{"compound": "LuAlCl6", "space_group": "C2", "method": "r2SCAN+D3(BJ)-ATM+SOC", "unit cell volume [Å³]": 408.3, "number of formula units Z": 2}
{"compound": "Fe4Co3Pd intermetallic", "space_group": "I4/mmm, no. 139", "method": "MACE-MPA-0 (machine-learned potential)", "remark": "doubtful: it relaxed to a cell whose proportions differ from the given one's by over 8%", "unit cell volume [Å³]": 196.6, "number of formula units Z": 2, "volume per atom [Å³]": 12.28}
{"compound": "Hf3V4O16", "space_group": "I-42d", "method": "r2SCAN+U", "unit cell volume [Å³]": 1142, "number of atoms in the cell": 92}
{"compound": "ZnBiP", "space_group": "P3m1", "method": "DFT (PBEsol)", "unit cell volume [Å³]": 62.41, "number of formula units Z": 1}
{"compound": "BeHg3Te4 (beryllium mercury telluride)", "space_group": "P-43m, no. 215", "method": "r2SCAN+SOC", "unit cell volume (8 atoms) [Å³]": 252.3}
{"compound": "Pd12In3Sn", "space_group": "P4/mmm", "method": "SevenNet-l3i5 (machine-learned potential)", "unit cell volume (Z = 1) [Å³]": 265.0}
{"compound": "PtNi2CuCo4 intermetallic", "space_group": "P4mm, no. 99", "method": "HSE06 hybrid DFT", "remark": "doubtful: the cell isn't fully relaxed", "unit cell volume (Z = 1) [Å³]": 98.96, "volume per atom [Å³]": 12.37}
{"compound": "Ir7Sn intermetallic", "space_group": "Fm-3m, no. 225", "method": "GFN1-xTB (tight binding)", "unit cell volume [Å³]": 475.6, "number of atoms in the cell": 32, "volume per atom [Å³]": 14.86}
{"compound": "RbMgBr3", "space_group": "P63/mmc", "method": "r2SCAN+rVV10", "unit cell volume (Z = 2) [Å³]": 304.0}
{"compound": "1T-titanium diselenide", "method": "r2SCAN+D3(BJ)", "unit cell volume (Z = 1) [Å³]": 65.36}
{"compound": "ZrTiH4 (zirconium titanium hydride)", "space_group": "C2/m, no. 12", "method": "DFT (PBEsol)", "unit cell volume [Å³]": 96.02, "number of formula units Z": 2}
{"compound": "Al2BAs3", "space_group": "Imm2, no. 44", "method": "PET-OMat-S+D3(BJ) (machine-learned potential)", "unit cell volume [Å³]": 233.6, "number of atoms in the cell": 12}
{"compound": "rutile tin dioxide", "method": "SevenNet-0+D3(BJ) (machine-learned potential)", "unit cell volume (Z = 2) [Å³]": 74.33}
{"compound": "PtZn2In intermetallic", "space_group": "I-4m2, no. 119", "method": "AM05", "unit cell volume [Å³]": 125.1, "number of formula units Z": 2}
{"compound": "CsAuH3 (cesium gold hydride)", "space_group": "I4/mmm, no. 139", "method": "DFT (PBEsol)", "unit cell volume (20 atoms) [Å³]": 346.9, "volume per atom [Å³]": 17.34}
{"compound": "Mg6GaSn intermetallic", "space_group": "P4/mmm, no. 123", "method": "r2SCAN meta-GGA", "unit cell volume [Å³]": 169.4, "number of atoms in the cell": 8, "volume per atom [Å³]": 21.18}
{"compound": "ZnS", "space_group": "P63/mmc", "method": "DFT (PBE)", "unit cell volume [Å³]": 67.30, "number of atoms in the cell": 4, "volume per atom [Å³]": 16.82}
{"compound": "RbInSe2O6", "space_group": "Pnma, no. 62", "method": "r2SCAN meta-GGA", "unit cell volume (Z = 4) [Å³]": 685.2, "volume per atom [Å³]": 17.13}
{"compound": "body-centered cubic lead", "method": "DFT (PBEsol)", "unit cell volume [Å³]": 59.59, "number of atoms in the cell": 2}
{"compound": "BAl4As4Sb", "space_group": "I-4m2, no. 119", "method": "DFT (PBEsol)", "unit cell volume (Z = 2) [Å³]": 440.2, "volume per atom [Å³]": 22.01}
{"compound": "α-cadmium sulphate", "space_group": "Pmn2_1, no. 31", "method": "RPBE", "unit cell volume (Z = 2) [Å³]": 167.5}
{"compound": "Li4MoO5 (lithium molybdenum oxide)", "space_group": "P-1, no. 2", "method": "HSE06 hybrid DFT", "unit cell volume [Å³]": 176.4, "number of atoms in the cell": 20}
{"compound": "SrRhNiGa2 intermetallic", "space_group": "I-4m2, no. 119", "method": "r2SCAN meta-GGA", "unit cell volume [Å³]": 186.5, "number of atoms in the cell": 10, "volume per atom [Å³]": 18.65}
{"compound": "HfTiNbPd intermetallic", "space_group": "Cmm2, no. 35", "method": "DFT (PBEsol)", "unit cell volume [Å³]": 137.4, "number of formula units Z": 2, "volume per atom [Å³]": 17.18}